Simulation summary

crystal; method; remark; result
W0.5Mo0.5Te2/PtTeSe heterobilayer; r2SCAN+rVV10; -; "binding energy per unit area 16.84 meV/Å²; interlayer distance d 3.579 angstrom; interfacial dipole step ΔV -0.331 eV"
In2Se3-tet/MgAl2Se4 heterobilayer; r2SCAN+rVV10; -; "binding energy per unit area 11.5 meV/Å²; interlayer distance d 3.57 angstrom; interfacial dipole step ΔV 0.0391 eV"
MoTe2/PtO2 heterobilayer; r2SCAN+rVV10; -; "binding energy per unit area 18.10 meV/Å²; interlayer distance d 3.113 angstrom"
In2Se3-oct/WSTe heterobilayer; r2SCAN+rVV10; unreliable, as it has next to no gap; "binding energy per unit area 17.39 meV/Å²; interlayer distance d 3.664 angstrom; interfacial dipole step ΔV 1.18 eV"
HfS2/In2Se3-up heterobilayer; r2SCAN+rVV10; -; "binding energy per unit area 13.42 meV/Å²; interlayer distance d 3.358 angstrom; interfacial dipole step ΔV 0.028 eV"
SnO on antimonene; r2SCAN+rVV10; -; "binding energy per unit area 11.1 meV/Å²; interlayer distance d 3.90 angstrom; interfacial dipole step ΔV -0.0854 eV"
MoSe2 on Mo0.75W0.25Te2; r2SCAN+rVV10; -; "binding energy per unit area 17.35 meV/Å²; interlayer distance d 3.695 angstrom; interfacial dipole step ΔV 0.087 eV"
SnSb2Te4/MoTe2 heterobilayer; r2SCAN+rVV10; -; "binding energy per unit area 15.9 meV/Å²; interlayer distance d 3.75 angstrom; interfacial dipole step ΔV 0.0334 eV"